[r²SCAN] cesium chromium antimonide (CsCr3Sb5) [Amm2]: volume of the unit cell (18 atoms) = 522.0 Å³